Calculated properties

At the r²SCAN level, Ba2InO11V3 (P21/c) shows an electron density of states mass of 6.0 m_e, an effective density of conduction states at 300 K of 3.7e+20 per cm³, a distance to the next conduction band of 0.00 eV, a hole mass of 9.4 m_e, a hole density of states mass of 13 m_e and an effective density of valence states at 300 K of 1.1e+21 per cm³.
At the r²SCAN level, ordered MgTe0.5Se0.5 (P4/mmm) shows an electron density of states mass of 0.26 m_e, an effective density of conduction states at 300 K of 3.4e+18 per cm³, a distance to the next conduction band of 0.63 eV, a hole mass of 0.69 m_e, a hole density of states mass of 2.9 m_e and an effective density of valence states at 300 K of 1.2e+20 per cm³.
At the r²SCAN level, CoMg2N2 (C2/m) shows an electron density of states mass of 5.1 m_e, an effective density of conduction states at 300 K of 2.9e+20 per cm³, a distance to the next conduction band of its spin of 0.11 eV, a hole mass of 9.2 m_e, a hole density of states mass of 14 m_e and an effective density of valence states at 300 K of 1.3e+21 per cm³.
At the r²SCAN level, CrLa3N5 (I4/mcm) shows an electron density of states mass of 1.7 m_e, an effective density of conduction states at 300 K of 5.4e+19 per cm³, a distance to the next conduction band of 0.34 eV, a hole mass of 0.94 m_e, a hole density of states mass of 3.3 m_e and an effective density of valence states at 300 K of 1.5e+20 per cm³.
According to r2SCAN+rVV10, wurtzite MgTe (P63mc) has an electron density of states mass of 0.19 m_e, an effective density of conduction states at 300 K of 2.2e+18 per cm³, a distance to the next conduction band of 0.35 eV, a hole mass of 1.5 m_e, a hole density of states mass of 2.9 m_e and an effective density of valence states at 300 K of 1.2e+20 per cm³.
At the r2SCAN+rVV10 level, AlLa3MgTe7 (P63) shows an electron density of states mass of 1.9 m_e, an effective density of conduction states at 300 K of 6.7e+19 per cm³, a distance to the next conduction band of 0.00 eV, a hole mass of 0.82 m_e, a hole density of states mass of 1.4 m_e and an effective density of valence states at 300 K of 4e+19 per cm³.
According to r²SCAN, KO5Rb3Sb2 (Cm) has an electron density of states mass of 2.4 m_e, an effective density of conduction states at 300 K of 9.6e+19 per cm³, a distance to the next conduction band of 0.17 eV, a hole mass of 6.6 m_e, a hole density of states mass of 6.3 m_e and an effective density of valence states at 300 K of 4e+20 per cm³.
At the r2SCAN+rVV10 level, CdCu2SeSnTe3 (Cm) shows an electron density of states mass of 0.20 m_e, an effective density of conduction states at 300 K of 2.3e+18 per cm³, a distance to the next conduction band of 1.61 eV, a hole mass of 0.56 m_e, a hole density of states mass of 0.92 m_e and an effective density of valence states at 300 K of 2.2e+19 per cm³.
According to r2SCAN+rVV10, RhSCl (P3m1) has an electron density of states mass of 5.6 m_e, an effective density of conduction states at 300 K of 3.4e+20 per cm³, a distance to the next conduction band of 0.05 eV, a hole mass of 1.8 m_e, a hole density of states mass of 6.9 m_e and an effective density of valence states at 300 K of 4.5e+20 per cm³.
According to r²SCAN, Ca2F5O2 (Cmmm) has an electron density of states mass of 9.1 m_e, an effective density of conduction states at 300 K of 6.9e+20 per cm³, a distance to the conduction bottom of the other spin of 0.97 eV, a hole mass of 12 m_e, a hole density of states mass of 14 m_e and an effective density of valence states at 300 K of 1.3e+21 per cm³.
At the r²SCAN level, O18Ta3Y7 (P-1) shows an electron density of states mass of 1.9 m_e, an effective density of conduction states at 300 K of 6.6e+19 per cm³, a distance to the next conduction band of 0.23 eV, a hole mass of 2.2 m_e, a hole density of states mass of 2.2 m_e and an effective density of valence states at 300 K of 8e+19 per cm³.
At the r2SCAN+rVV10 level, BaNpS4Tl (I4mm) shows an electron density of states mass of 7.6 m_e, an effective density of conduction states at 300 K of 5.3e+20 per cm³, a distance to the next conduction band of its spin of 0.06 eV, a hole mass of 4.3 m_e, a hole density of states mass of 4.8 m_e and an effective density of valence states at 300 K of 2.6e+20 per cm³.
At the r2SCAN+rVV10 level, Ga2Mg2Te5 (P-3m1) shows an electron density of states mass of 0.12 m_e, an effective density of conduction states at 300 K of 1.1e+18 per cm³, a distance to the next conduction band of 0.53 eV, a hole mass of 1.2 m_e, a hole density of states mass of 4.5 m_e and an effective density of valence states at 300 K of 2.4e+20 per cm³.
According to r2SCAN+rVV10, C12H12CoO6 (P21/c) has an electron density of states mass of 6.5 m_e, an effective density of conduction states at 300 K of 4.2e+20 per cm³, a distance to the next conduction band of its spin of 0.00 eV, a distance to the conduction bottom of the other spin of 0.07 eV, a hole mass of 12 m_e and a hole density of states mass of 4.7 m_e.
At the r2SCAN+U level, O8V3Zn2 (R-3m) shows an electron density of states mass of 11 m_e, an effective density of conduction states at 300 K of 9.2e+20 per cm³, a distance to the next conduction band of its spin of 0.00 eV, a hole mass of 4.0 m_e, a hole density of states mass of 11 m_e and an effective density of valence states at 300 K of 9.1e+20 per cm³.
According to r²SCAN, AgCuO4S (I-4) has an electron density of states mass of 0.56 m_e, an effective density of conduction states at 300 K of 1.1e+19 per cm³, a distance to the next conduction band of 4.24 eV, a hole mass of 3.2 m_e, a hole density of states mass of 3.5 m_e and an effective density of valence states at 300 K of 1.7e+20 per cm³.
At the r2SCAN+rVV10 level, GdMnRbTe3 (Cmcm) shows an electron density of states mass of 5.3 m_e, an effective density of conduction states at 300 K of 3.1e+20 per cm³, a distance to the next conduction band of its spin of 0.00 eV, a hole mass of 1.4 m_e, a hole density of states mass of 2.0 m_e and an effective density of valence states at 300 K of 7e+19 per cm³.
At the r2SCAN+rVV10 level, β-Cl2Pd shows an electron density of states mass of 1.9 m_e, an effective density of conduction states at 300 K of 6.4e+19 per cm³, a distance to the next conduction band of 0.18 eV, a hole mass of 9.7 m_e, a hole density of states mass of 17 m_e and an effective density of valence states at 300 K of 1.7e+21 per cm³.
According to r²SCAN, CoH3Yb (Pm-3m) has an electron density of states mass of 5.2 m_e, an effective density of conduction states at 300 K of 3e+20 per cm³, a distance to the next conduction band of its spin of 0.82 eV, a hole mass of 46 m_e and a distance to the next valence band of its spin of 0.00 eV.
At the r2SCAN+U level, MgO10P2V2 (C2) shows an electron density of states mass of 9.4 m_e, an effective density of conduction states at 300 K of 7.3e+20 per cm³, a distance to the next conduction band of its spin of 0.00 eV, a distance to the conduction bottom of the other spin of 0.71 eV, a hole mass of 5.9 m_e and a hole density of states mass of 3.7 m_e.
At the r²SCAN level, Co3MnS4 (P-43m) shows an electron density of states mass of 1.2 m_e, an effective density of conduction states at 300 K of 3.2e+19 per cm³, a distance to the next conduction band of its spin of 0.00 eV, a distance to the conduction bottom of the other spin of 1.78 eV, a hole mass of 6.9 m_e and a hole density of states mass of 8.5 m_e.
According to r2SCAN+U, LiAc3Cr2O9 (C2) has an electron density of states mass of 18 m_e, an effective density of conduction states at 300 K of 1.8e+21 per cm³, a distance to the next conduction band of its spin of 0.00 eV, a hole mass of 7.2 m_e, a hole density of states mass of 12 m_e and an effective density of valence states at 300 K of 1e+21 per cm³.
According to r2SCAN+rVV10, CsLiNpTe3 (Cmcm) has an electron density of states mass of 11 m_e, an effective density of conduction states at 300 K of 9.6e+20 per cm³, a distance to the next conduction band of its spin of 0.00 eV, a hole mass of 2.2 m_e, a hole density of states mass of 3.2 m_e and an effective density of valence states at 300 K of 1.5e+20 per cm³.
According to r2SCAN+rVV10, AsCl6CuRb2 (Fm-3m) has an electron density of states mass of 0.90 m_e, an effective density of conduction states at 300 K of 2.1e+19 per cm³, a distance to the next conduction band of 2.19 eV, a hole mass of 0.42 m_e, a hole density of states mass of 1.1 m_e and an effective density of valence states at 300 K of 3.1e+19 per cm³.